{"compound": "cubic cesium rhenium carbide (CsReC2)", "space_group": "Fd-3m, cubic", "method": "PBE", "volume of the conventional unit cell (32 atoms) [Å³]": 689.0}
{"compound": "tetragonal zinc dibromide (ZnBr2)", "space_group": "I41/acd, tetragonal", "method": "optB86b-vdW", "volume of the conventional unit cell [Å³]": 2766, "number of formula units Z": 32}
{"compound": "anatase hafnia", "method": "MACE-MPA-0+D3(BJ) (machine-learned potential)", "volume of the conventional unit cell [Å³]": 168.6, "number of formula units Z": 4}
{"compound": "trigonal HgGaSSe", "space_group": "P3m1, trigonal", "method": "PBE+D3(BJ)", "volume of the conventional unit cell [Å³]": 212.8, "number of formula units Z": 2}
{"compound": "hexagonal manganese nickel silicide (MnNiSi)", "space_group": "P-62m, hexagonal", "method": "r²SCAN+rVV10", "volume of the conventional unit cell (Z = 3) [Å³]": 107.6, "volume per atom [Å³]": 11.96}
{"compound": "tetragonal tantalum niobium silicide (Ta2NbSi2)", "space_group": "P4/mbm, tetragonal", "method": "PET-OMAD-S (machine-learned potential)", "volume of the conventional unit cell (10 atoms) [Å³]": 155.0, "volume per atom [Å³]": 15.50}
{"compound": "orthorhombic intermetallic Nb2CoAl3", "space_group": "Cmmm, orthorhombic", "method": "MACE-MPA-0 (machine-learned potential)", "volume of the conventional unit cell [Å³]": 184.4, "number of formula units Z": 2, "volume per atom [Å³]": 15.37}
{"compound": "monoclinic HgMn(SeO4)2", "space_group": "C2/m, monoclinic", "method": "r²SCAN+U", "volume of the conventional unit cell (Z = 2) [Å³]": 348.5}
{"compound": "orthorhombic copper silicide (Cu8Si)", "space_group": "Cmcm, orthorhombic", "method": "r2SCAN", "volume of the conventional unit cell (Z = 4) [Å³]": 413.6, "volume per atom [Å³]": 11.49}
{"compound": "monoclinic CdZn2SSe2", "space_group": "Cm, monoclinic", "method": "PET-MAD-S 1.6 (machine-learned potential)", "volume of the conventional unit cell (12 atoms) [Å³]": 282.8, "volume per atom [Å³]": 23.57}
{"compound": "In3Ga2P3As2", "space_group": "Cm", "method": "PBE", "volume of the conventional unit cell (20 atoms) [Å³]": 504.3}
{"compound": "Ta2Ag2C", "space_group": "R-3m", "method": "SevenNet-l3i5 (machine-learned potential)", "volume of the conventional unit cell (hexagonal axes) [Å³]": 237.5, "number of formula units Z": 3}
{"compound": "orthorhombic intermetallic Re8OsIr", "space_group": "Amm2, orthorhombic", "method": "r2SCAN", "volume of the conventional unit cell [Å³]": 290.8, "number of atoms in the cell": 20}
{"compound": "rhombohedral Ga4P3As", "space_group": "R3m, rhombohedral", "method": "PBEsol", "volume of the conventional unit cell (hexagonal axes) [Å³]": 497.3, "number of formula units Z": 3}
{"compound": "triclinic Zn16ZrGe8Si7N32", "space_group": "P1, triclinic", "method": "r²SCANh", "volume of the conventional unit cell (64 atoms) [Å³]": 700.2, "volume per atom [Å³]": 10.94}
{"compound": "CsCl-type CsH", "space_group": "Pm-3m", "method": "PBE", "volume of the conventional unit cell (Z = 1) [Å³]": 57.44}
{"compound": "orthorhombic intermetallic Ca2Zn2In3", "space_group": "Cmcm, orthorhombic", "method": "r2SCAN", "volume of the conventional unit cell (Z = 4) [Å³]": 691.9}
{"compound": "Ca3InAsO3", "space_group": "P63/mmc", "method": "LDA", "volume of the conventional unit cell (16 atoms) [Å³]": 344.5}
{"compound": "trigonal chromium nickel telluride (CrNiTe2)", "space_group": "P-3m1, trigonal", "method": "PBE", "volume of the conventional unit cell [Å³]": 80.23, "number of formula units Z": 1}
{"compound": "Be2Ru", "space_group": "P63/mmc", "method": "PET-OMat-S (machine-learned potential)", "volume of the conventional unit cell (12 atoms) [Å³]": 114.6}
{"compound": "trigonal barium magnesium phosphide (BaMg2P2)", "space_group": "P-3m1, trigonal", "method": "r2SCAN", "volume of the conventional unit cell [Å³]": 125.2, "number of atoms in the cell": 5}
{"compound": "rhombohedral AlB4P5", "space_group": "R3m, rhombohedral", "method": "PBEsol", "volume of the conventional unit cell (hexagonal axes) [Å³]": 390.5, "number of atoms in the cell": 30}
{"compound": "orthorhombic intermetallic Pt3PdZn4", "space_group": "Pmm2, orthorhombic", "method": "PBEsol", "volume of the conventional unit cell [Å³]": 113.0, "number of atoms in the cell": 8}
{"compound": "orthorhombic intermetallic MgCuPdAu", "space_group": "Pmmm, orthorhombic", "method": "PBEsol", "volume of the conventional unit cell (Z = 1) [Å³]": 58.61}